Calculated properties

compound  symmetry  case  functional  result
Ca₃Sn₂N₂  P2₁/m, no. 11  recoil-free γ-ray resonance absorption by tin-119  r2SCAN meta-GGA  site-averaged isomer shift δIS (CaSnO₃ or SnO₂ reference) 2.11 mm/s
Ta6NbW  Cmmm  -  r2SCAN meta-GGA  occupation n_5d per Ta atom 4.0; centre of gravity of the occupied Ta 5d states with respect to the Fermi energy -1.78 eV; occupation n_4d per Nb atom 4.3; centre of gravity of the occupied Nb 4d states with respect to the Fermi energy -1.75 eV; occupation n_5d per W atom 5.0; centre of gravity of the occupied W 5d states with respect to the Fermi energy -1.92 eV